- Sc4PdPt2Ga in R-3m: r2SCAN-L conventional cell volume (hexagonal axes) 435.4 Å³, number of formula units Z 3, volume per atom 18.14 Å³
- Li3Y6Al2In in Immm: HSE12s conventional cell volume (Z = 2) 599.0 Å³
- PbCd5SeS4Te in Cm: PET-OMat-S+D3(BJ) (machine-learned potential) conventional cell volume 672.9 Å³, number of formula units Z 2
- Tl3AsTe3 in P2_13: r2SCAN+rVV10 conventional cell volume (Z = 4) 934.1 Å³
- In3AlP4 in Pm: DFT (PBEsol) conventional cell volume 192.2 Å³, number of formula units Z 1, volume per atom 24.02 Å³
- HgZnSeTe in P3m1: Stillinger-Weber (force field) conventional cell volume 112.9 Å³, number of formula units Z 1
- SrZn5 in P6/mmm: SevenNet-l3i5 (machine-learned potential) conventional cell volume 115.5 Å³, number of formula units Z 1
- ordered GaSe0.5S1.5 in P1: r2SCAN meta-GGA conventional cell volume (6 atoms) 139.1 Å³
- ScZr2Rh5 in Pbam: r2SCAN meta-GGA conventional cell volume (Z = 2) 257.4 Å³
- RbLaV2O6 in Fm-3m: r2SCAN meta-GGA conventional cell volume 459.1 Å³, number of atoms in the cell 40, volume per atom 11.48 Å³
- α-AgGaO2 in R-3m: optB86b-vdW conventional cell volume (hexagonal axes, 12 atoms) 146.2 Å³
- CsRbPbCl6 in F-43m: SevenNet-0 (machine-learned potential) conventional cell volume (36 atoms) 1228 Å³, volume per atom 34.10 Å³